{"compound": "Pd", "space_group": "Fm-3m", "method": "r²SCAN", "unit cell volume [Å³]": 60.20, "number of atoms in the cell": 4}
{"compound": "InAl3N3Sb", "space_group": "P3m1", "method": "r²SCAN+rVV10", "unit cell volume [Å³]": 118.9, "number of formula units Z": 1}
{"compound": "cubic Laves phase PuRu2", "method": "PET-OMat-S (machine-learned potential)", "unit cell volume [Å³]": 419.9, "number of formula units Z": 8}
{"compound": "CsCu3S2", "space_group": "P-3m1", "method": "MS2", "unit cell volume (Z = 1) [Å³]": 163.1}
{"compound": "InGaAsP", "space_group": "R3m", "method": "r²SCAN+rVV10", "unit cell volume (hexagonal axes) [Å³]": 287.9, "number of formula units Z": 3}
{"compound": "Ga2SeS", "space_group": "P6_3mc", "method": "BLYP+D3(BJ)", "unit cell volume [Å³]": 184.0, "number of formula units Z": 2}
{"compound": "CaRh4Ga6", "space_group": "P-6m2", "method": "r²SCAN", "unit cell volume [Å³]": 178.8, "number of atoms in the cell": 11, "volume per atom [Å³]": 16.25}
{"compound": "CsCuTeO3", "space_group": "P2_1/m", "method": "r²SCAN", "unit cell volume [Å³]": 254.2, "number of atoms in the cell": 12, "volume per atom [Å³]": 21.18}
{"compound": "diamond cubic Si", "method": "r²SCAN", "unit cell volume [Å³]": 161.8, "number of atoms in the cell": 8, "volume per atom [Å³]": 20.23}
{"compound": "EuIr3Ge7", "space_group": "R-3c", "method": "PBE+U", "unit cell volume (hexagonal axes) [Å³]": 1166, "number of formula units Z": 6, "volume per atom [Å³]": 17.66}
{"compound": "LaPt2Au2", "space_group": "Immm", "method": "r²SCAN", "unit cell volume (Z = 2) [Å³]": 204.8, "volume per atom [Å³]": 20.48}
{"compound": "As4S4TeSe", "space_group": "Imm2", "method": "PET-MAD-S 1.6+D3(BJ) (machine-learned potential)", "unit cell volume (20 atoms) [Å³]": 559.4}
{"compound": "SnS2", "space_group": "Fd-3m", "method": "SevenNet-0 (machine-learned potential)", "unit cell volume [Å³]": 1175, "number of atoms in the cell": 48}
{"compound": "Pt3Pd4", "space_group": "R3", "method": "GGA-PBEsol", "unit cell volume (hexagonal axes) [Å³]": 309.1, "number of atoms in the cell": 21}
{"compound": "Sb2Se5", "space_group": "P2_1/c", "method": "GGA-PBEsol", "unit cell volume [Å³]": 802.4, "number of atoms in the cell": 28}
{"compound": "FePt", "space_group": "R-3m", "method": "PET-OMat-S (machine-learned potential)", "unit cell volume (hexagonal axes, Z = 3) [Å³]": 84.38, "volume per atom [Å³]": 14.06}